First-principles data

| Compound | Space group | Case | Method | Remark | Result | experiment |
|---|---|---|---|---|---|---|
| hexagonal YPt₄Ga₆ | P6̄m2, No. 187 | - | r²SCAN | - | convex hull distance ΔE_hull 14 meV/atom; atomisation energy per atom 4.80 eV/atom; N(EF) 0.35 per eV per atom; unrenormalised electronic heat capacity coefficient 9.1 mJ/(mol K²); volumetric mass density 11.52 g cm⁻³; energy of formation including the spin-orbit interaction -0.792 eV/atom | - |
| Ni2MnPtO8 | P2/m | - | r2SCAN+U | - | convex hull distance ΔE_hull 123 meV/atom; N(EF) 0.28 per eV per atom; unrenormalised electronic heat capacity coefficient 7.9 mJ/(mol K²); volumetric mass density 7.14 g cm⁻³; energy of formation including the spin-orbit interaction -0.964 eV/atom | - |
| rhombohedral Y₈Pt₃AsTe₄ | R3̄m, No. 166 | - | r2SCAN+rVV10 | - | convex hull distance ΔE_hull 78 meV/atom; atomisation energy per atom 5.61 eV/atom; N(EF) 0.74 per eV per atom; unrenormalised electronic heat capacity coefficient 27.8 mJ/(mol K²); volumetric mass density 7.28 g cm⁻³; energy of formation including the spin-orbit interaction -1.472 eV/atom | - |
| orthorhombic AgPdTe₂ | Pmma, No. 51 | - | r²SCAN | - | convex hull distance ΔE_hull 64 meV/atom; atomisation energy per atom 3.07 eV/atom; N(EF) 0.48 per eV per atom; unrenormalised electronic heat capacity coefficient 4.52 mJ/(mol K²); volumetric mass density 8.30 g cm⁻³; energy of formation including the spin-orbit interaction -0.189 eV/atom | - |
| tetragonal YCu₂GeSi | I4mm, No. 107 | - | r²SCAN | - | convex hull distance ΔE_hull 0.0 meV/atom; atomisation energy per atom 4.68 eV/atom; N(EF) 0.23 per eV per atom; unrenormalised electronic heat capacity coefficient 2.65 mJ/(mol K²); volumetric mass density 6.53 g cm⁻³ | - |
| Sc2Rh2Zn | Immm | - | PBEsol+DMFT | - | electronic specific-heat coefficient γ 6.940 mJ/(mol K²) | - |
| tetragonal Y₂ScRh₅B₂ | P4/mbm, No. 127 | - | r²SCAN | - | convex hull distance ΔE_hull 0.0 meV/atom; atomisation energy per atom 6.07 eV/atom; N(EF) 0.33 per eV per atom; unrenormalised electronic heat capacity coefficient 7.9 mJ/(mol K²); volumetric mass density 8.49 g cm⁻³ | - |
| tetragonal ScMnAl₅ | P4/mmm, No. 123 | - | r²SCAN | - | convex hull distance ΔE_hull 64 meV/atom; atomisation energy per atom 3.93 eV/atom; N(EF) 0.41 per eV per atom; unrenormalised electronic heat capacity coefficient 6.72 mJ/(mol K²); volumetric mass density 3.29 g cm⁻³ | - |
| orthorhombic Co₂P | - | - | r²SCAN | - | convex hull distance ΔE_hull 50 meV/atom; atomisation energy per atom 4.69 eV/atom; N(EF) 0.25 per eV per atom; unrenormalised electronic heat capacity coefficient 1.80 mJ/(mol K²); volumetric mass density 7.75 g cm⁻³ | density 7.55 g/cm³ (theoretical density) |
| trigonal NiAu₃O₆ | P3₁21, No. 152 | - | r2SCAN+U, harmonic | - | upper limit over lower limit of the lowest-frequency gap in the r2SCAN+U phonon spectrum (set to 1 without a gap) 1.07; zero-point vibrational energy (ZPVE) calculated with r2SCAN+U 69.3 meV/atom; S_vib (298 K, r2SCAN+U) 202 J/(mol K) | - |
| TiW3Fe8 | P3m1 | - | r²SCAN | - | convex hull distance ΔE_hull 132 meV/atom; atomisation energy per atom 5.42 eV/atom; N(EF) 0.87 per eV per atom; unrenormalised electronic heat capacity coefficient 24.6 mJ/(mol K²); volumetric mass density 11.17 g cm⁻³; energy of formation including the spin-orbit interaction 0.082 eV/atom | - |
| amorphous Fe₅₆Si₂₀B₂₄ | - | - | r²SCAN | a learned potential made the glass | vibrational entropy S_vib at 300 K 2.68 k_B per atom; energy of zero-point motion 55.4 meV/atom | - |
| amorphous Al₀.₇₃La₀.₂₇O₁.₁₄₇N₀.₂₃₅ | - | - | r2SCAN+rVV10 | a learned potential made the glass | vibrational entropy S_vib at 300 K 2.03 k_B per atom; energy of zero-point motion 80.3 meV/atom | - |
| C6H8KN5O2 | C2/c | - | r2SCAN+rVV10 | - | molar heat capacity at constant volume at 50 K 62 J/(mol K); molar heat capacity at constant volume at 100 K 112 J/(mol K); molar heat capacity at constant volume at 200 K 174 J/(mol K); molar heat capacity at constant volume at 298 K 229 J/(mol K); molar heat capacity at constant volume at 600 K 359 J/(mol K); molar heat capacity at constant volume at 1000 K 438 J/(mol K) | - |
| rhombohedral MgAl₂Se₄ | R3̄m, No. 166 | - | r2SCAN+rVV10 | - | V(300 K) 24.19 A^3/atom; ρ(300 K) 3.87 g cm⁻³; static-lattice bulk modulus 34 GPa; bulk modulus at 0 K 32 GPa; bulk modulus at 300 K 30 GPa; Cp(300 K) 159.6 J/(mol K) | - |
| CoNi4 | I4/m | (110) surface, 3.9 Å film | PBEsol+DMFT | - | electronic specific-heat coefficient γ 144.75 mJ/(mol K²) | - |
| TiTa2Sn | P4/mmm | - | r²SCAN | - | convex hull distance ΔE_hull 70 meV/atom; atomisation energy per atom 6.11 eV/atom; N(EF) 0.72 per eV per atom; unrenormalised electronic heat capacity coefficient 6.80 mJ/(mol K²); volumetric mass density 12.01 g cm⁻³; energy of formation including the spin-orbit interaction -0.143 eV/atom | - |
| cubic Ni₇Ga | Fm3̄m, No. 225 | - | r²SCAN | - | convex hull distance ΔE_hull 17 meV/atom; atomisation energy per atom 4.55 eV/atom; N(EF) 1.05 per eV per atom; unrenormalised electronic heat capacity coefficient 19.84 mJ/(mol K²); volumetric mass density 9.23 g cm⁻³ | - |
| orthorhombic AgZn₃ | Pnma, No. 62 | - | r2SCAN, quasi-harmonic to first order, at constant pressure, with the electrons' part, if any | - | Cp(300 K) from r2SCAN 102.8 J/(mol K) | - |
| Y2RuAu | Fm-3m | - | r²SCAN | - | convex hull distance ΔE_hull 74 meV/atom; atomisation energy per atom 5.09 eV/atom; N(EF) 0.53 per eV per atom; unrenormalised electronic heat capacity coefficient 5.00 mJ/(mol K²); volumetric mass density 9.32 g cm⁻³; energy of formation including the spin-orbit interaction -0.608 eV/atom | - |
| orthorhombic SmScO₃ | Pnma, No. 62 | - | r2SCAN, quasi-harmonic to first order, at constant pressure, with the electrons' part, if any | - | Cp(300 K) from r2SCAN 101.0 J/(mol K) | - |
| thortveitite-type In₂Si₂O₇ | - | - | GGA-PBEsol | - | minimum optical phonon frequency ω_min at the Γ point (imaginary modes negative) 106.9 cm⁻¹; average linear CTE at 300 K 2.201 ppm/K; Grüneisen γ(300 K) 0.444; constant-pressure heat capacity at 300 K 189.5 J/(mol K); S_298.15 189.5 J/(mol K) | - |
| monoclinic Sc₄GeTeSe₂ | P2/m, No. 10 | - | r²SCAN | - | convex hull distance ΔE_hull 37 meV/atom; atomisation energy per atom 4.92 eV/atom; N(EF) 0.40 per eV per atom; unrenormalised electronic heat capacity coefficient 7.60 mJ/(mol K²); volumetric mass density 5.10 g cm⁻³; energy of formation including the spin-orbit interaction -1.501 eV/atom | - |
| orthorhombic RbMgZnF₆ | Imma, No. 74 | - | r²SCAN | - | convex hull distance ΔE_hull 29 meV/atom; atomisation energy per atom 3.85 eV/atom; N(EF) 0.34 per eV per atom; unrenormalised electronic heat capacity coefficient 7.11 mJ/(mol K²); volumetric mass density 3.63 g cm⁻³ | - |